Task: estimate the mBEEF result for a (11-20) slab of hexagonal Sc$_2$SbSe (P-6m2) (t$_{film}$ = 9.8 Å).
Answer: DOS near E$_F$ (about ±0.2 eV) 0.471 states/eV per atom